Within r²SCAN, Ca2SnO4 (calcium tin oxide) [#55] is found to have a total spin moment per formula unit of 0.00 μB.
Ca3La2Ge3 (calcium lanthanum germanide) [#193] was studied in PBE, where its net moment per formula unit equals 0.00 μB.
HfTi2MoO8 (hafnium titanium molybdenum oxide) [#44] was studied in r²SCAN+rVV10 (remark: another spin order may be lower), where its magnetic moment equals 2.00 μB/formula unit.
Within MS-PBEl, V3In [Pm-3n] (remark: other calculations of this phase find no net moment) is found to have a magnetic moment of 1.84 μB/formula unit.
Within optB86b-vdW, KYbSiS4 [P21] is found to have a total magnetic moment per formula unit of 0.95 μB.
Within r²SCAN+rVV10, CuTaWO7 (copper tantalum tungsten oxide) [#2] (remark: the magnetic order is undecided) is found to have a magnetic moment of 0.00 μB/formula unit.
Cr2Pt9Zn [P4/mmm] was studied in r²SCAN, where its total magnetization equals 0.00 μB per formula unit.
Within r²SCAN, B3N6NaSr4 [#229] is found to have a net magnetic moment of 0.00 μB per formula unit.
Within r²SCAN+rVV10, GeIn7IrO8 [#216] is found to have a total magnetic moment per formula unit of 0.00 μB.
ClF8Rh [#2] was studied in r²SCAN+rVV10, where its magnetic moment equals 0.00 μB/formula unit.
Within r²SCAN+rVV10, Nb2SeTe2 [#12] is found to have a total spin moment of 0.00 μB/formula unit.
RuVO3 (ruthenium vanadium oxide) [#161] was studied in PBE (remark: another spin order may be lower), where its total spin moment equals 1.0 μB/formula unit.
Within HSE12s, Mn3HgS4 [Pmm2] (remark: not the ground state) is found to have a net magnetic moment of 15.00 μB per formula unit.
Ba8Mn3Ta4O24 [P-3m1] was studied in r²SCAN+U, where its net magnetic moment equals 0.00 μB/formula unit.
Within r²SCAN, Ba2ThS4 (barium thorium sulfide) [#55] is found to have a net magnetic moment of 0.00 μB per formula unit.
Within r²SCAN+rVV10, defect chalcopyrite CdGa2Se4 is found to have a total magnetic moment per formula unit of 0.00 μB.
Cr3CoAs4 (chromium cobalt arsenide) [#10] was studied in revPBE, where its total magnetization equals 7.25 μB per formula unit.
NaSrCd2GeBi [P21/m] was studied in r²SCAN+rVV10, where its total spin moment per formula unit equals 0.00 μB.
HgBiSb (mercury bismuth antimonide) [#12] was studied in r²SCAN+rVV10, where its total spin moment per formula unit equals 0.00 μB.
Sr3LaNb3O12 [R3] was studied in r²SCANh, where its net moment per formula unit equals 0.00 μB.
Mg2Mn5Se2Te5 [#160] was studied in r²SCAN (remark: not the ground state), where its net magnetic moment equals 25.00 μB/formula unit.
Within PBEsol, CdHgInO14Ta3Tl2 [#15] is found to have a total spin moment per formula unit of 0.00 μB.
Within r²SCAN+rVV10, Cs3SrCu2Br9 (cesium strontium copper bromide) [#164] is found to have a total spin moment of 0.00 μB/formula unit.
the Ta-In-Sn compound Ta8InSn [#166] was studied in r²SCAN, where its total spin moment equals 0.00 μB/formula unit.